First-principles data

Calculations on zinc-blende beryllium selenide (space group F4̄3m) with DFT (LDA) yield a conventional cell volume (Z = 4) of 131.7 Å³.
With DFT (PBEsol), we obtain for CoPtB (space group Ima2) a conventional cell volume (12 atoms) of 124.3 Å³.